Simulation summary

1. AlB2 in P6/mmm: DFT (r2SCAN) % change in a per 1% change in cell volume 0.27, Δc/c0 in percent at a ΔV/V0 of 1% 0.47
2. Ba5Al5Pb in #187: DFT (r2SCAN) % change in a per 1% change in cell volume 0.35, Δc/c0 in percent at a ΔV/V0 of 1% 0.30
3. Ba3PdAl10O20 in #12: DFT (r2SCAN) % change in a per 1% change in cell volume 0.41, per cent change in b-axis length for a unit-cell volume change of 1 per cent 0.31, Δc/c0 in percent at a ΔV/V0 of 1% 0.30
4. Sr5Ge3 in #140: DFT (r2SCAN) % change in a per 1% change in cell volume 0.30, Δc/c0 in percent at a ΔV/V0 of 1% 0.39
5. WSeS in P-3m1: r²SCAN+rVV10 % change in a per 1% change in cell volume 0.11, Δc/c0 in percent at a ΔV/V0 of 1% 0.78
6. C8H11FeO5 in #11: r²SCAN+rVV10 % change in a per 1% change in cell volume 0.61, per cent change in b-axis length for a unit-cell volume change of 1 per cent 0.22, Δc/c0 in percent at a ΔV/V0 of 1% 0.25
7. Zr2CS MAX phase: DFT (r2SCAN) % change in a per 1% change in cell volume 0.35, Δc/c0 in percent at a ΔV/V0 of 1% 0.30
8. V3GeN in #63: DFT (r2SCAN) % change in a per 1% change in cell volume 0.28, per cent change in b-axis length for a unit-cell volume change of 1 per cent 0.55, Δc/c0 in percent at a ΔV/V0 of 1% 0.17
9. YAl3C3 in #194: DFT (r2SCAN) % change in a per 1% change in cell volume 0.32, Δc/c0 in percent at a ΔV/V0 of 1% 0.36
10. WMo3 in P2/m: DFT (r2SCAN) % change in a per 1% change in cell volume 0.34, per cent change in b-axis length for a unit-cell volume change of 1 per cent 0.33, Δc/c0 in percent at a ΔV/V0 of 1% 0.33
11. marcasite-type FeSe2 in Pnnm: DFT (r2SCAN) % change in a per 1% change in cell volume 0.33, per cent change in b-axis length for a unit-cell volume change of 1 per cent 0.32, Δc/c0 in percent at a ΔV/V0 of 1% 0.35
12. V2WO6 in #136: r²SCAN+U % change in a per 1% change in cell volume 0.34, Δc/c0 in percent at a ΔV/V0 of 1% 0.32